RbTlCaCl4 [I4mm]; r²SCAN+rVV10; volume of the unit cell: 446.9 Å³; number of atoms in the cell: 14
Na6MgBr6Cl2 [Fm-3m]; r²SCAN+rVV10; unit cell volume (60 atoms): 1532 Å³; volume per atom: 25.54 Å³
PtSi2As2 [P21/c]; r²SCAN+rVV10; cell volume: 181.9 Å³; number of atoms in the cell: 10
MgTi4B4N3 [P-3m1]; r2SCAN; unit-cell volume: 109.7 Å³; number of formula units Z: 1
BaSnPbO3 [Cc]; BEEF-vdW; unit cell volume (Z = 4): 548.6 Å³
Sn2InN [R-3m]; PBEsol; volume of the conventional unit cell (hexagonal axes): 243.3 Å³; number of atoms in the cell: 12
B2 ZrRu; HSE06; unit cell volume (2 atoms): 34.27 Å³
CuGe2O5 [Pmma]; r2SCAN; unit-cell volume (Z = 2): 209.1 Å³